First-principles data

r2SCAN+rVV10 gives C3H8N4O2 (P2_1/c) an elastic constant (C46) of 2.0 GPa.
r2SCAN+rVV10 predicts that Sr3Au2Zn2Sb4 (P-3m1) has an elastic constant (C11) of 119 GPa, an elastic constant (C12) of 48.7 GPa, an elastic constant (C13) of 25.5 GPa, an elastic constant (C33) of 71.1 GPa, an elastic constant (C44) of 19.9 GPa and an elastic constant (C14) of -4.6 GPa.
r2SCAN+rVV10 predicts that Sr2Au2Bi (Cmmm) has an elastic constant (C44) of 16.7 GPa, an elastic constant (C55) of 25.0 GPa and an elastic constant (C66) of 23.8 GPa.
r2SCAN+U predicts that FeTi(PO4)2 (P1) has an elastic constant (C11) of 183 GPa, an elastic constant (C12) of 110 GPa, an elastic constant (C13) of 108 GPa, an elastic constant (C22) of 192 GPa, an elastic constant (C23) of 99.0 GPa and an elastic constant (C33) of 207 GPa.